First-principles data

r2SCAN+SOC gives TiV2Pd9 in #123 a magneto-crystalline anisotropy energy density K_MCA of -0.10 MJ/m³.
r2SCAN+rVV10 predicts that Y8IrS3 in #186 has a saturation magnetisation μ_0M_s of 0.034 T and a DOS spin polarization at E_F of -35 %.
DFT-LDA predicts that Ba2SeF2 in #139 has an atomic volume of 23 A^3/atom.
r2SCAN meta-GGA gives La2CoAgGa in #11 a second-order elastic constant C46 of -1.9 GPa.
r2SCAN meta-GGA gives Ba2AuZn3 in #69 an Im ε_inter at ħω = 0.5 eV of 47, an Im ε_inter at ħω = 0.75 eV of 44, an Im ε_inter at ħω = 1 eV of 37, an Im ε_inter at ħω = 1.25 eV of 30, an Im ε_inter at ħω = 1.5 eV of 15 and an Im ε_inter at ħω = 2 eV of 9.0.
r2SCAN meta-GGA gives CaHfCu10 in Pmmm an unscreened Drude plasma energy of 5.13 eV, a minimum principal-axis bare plasma energy ħω_p,min of 3.86 eV, a lowest plasmon energy of 8.19 eV, a plasmonic quality factor −ε_1/ε_2 at 633 nm of 0.84, a solar absorptance of an opaque sample of 28 % and a T_lum (film thickness 10 nm) of 36 %.
r2SCAN+rVV10 gives Mn2HSBr in #107 a volumetric mass density of 4.01 g/cm3, an energy above the convex hull of competing phases of 165 meV atom⁻¹ and an energy of cohesion of 3.43 eV atom⁻¹.
r2SCAN+rVV10 gives Ba2Cu2HfSe5 in #12 (remark: without LO-TO splitting) a highest optical phonon frequency at Γ of 216 cm-1.
GGA-PBEsol gives Cd3IrAu2 in #123 (remark: doubtful: it relaxed to a cell whose proportions differ from the given one's by over 8%) an atomic volume of 17 A^3/atom.
r2SCAN meta-GGA gives Ti4ON3 in #221 a compression modulus of 284 GPa.
HSE06 hybrid DFT gives ordered Sc0.125Al0.75Ga0.125N in #156 (ε = +3.6% along [0001], all other strain components zero) an optical absorption threshold at 10 per micron of 4.915 eV, a spectral reflectance at 589 nm of 13.14 %, a refractive index at 589 nm of 2.137, an Im(ñ) at 589 nm of 0.000, a refractive index at 193 nm of 2.564 and an Im(ñ) at 193 nm of 0.551.
GGA-PBEsol gives HfMnRuRh in #216 a softest optical mode frequency at q = 0 (negative if unstable) of 160.6 cm-1.
r2SCAN meta-GGA predicts that Ba3V2O8 in #166 (T/K = 300) has a phonon frequency at which cumulative κ_lat reaches 50% of the total of 66 cm-1 and a phonon frequency at which cumulative κ_lat reaches 90% of the total of 363 cm-1.
r2SCAN meta-GGA gives Au2CuAl in #12 a formation enthalpy of -0.3 eV atom⁻¹.
r2SCAN+D3(BJ) predicts that Ga8Se5S3 in P3m1 (+1% biaxial strain in the (0001) plane) has an atomic volume of 24 A^3/atom.
r2SCAN meta-GGA gives FrZn4P3 in P4/mmm an E_hull of 0.0 meV atom⁻¹, a volumetric mass density of 5.48 g/cm3 and an E_form (SOC) of -0.399 eV atom⁻¹.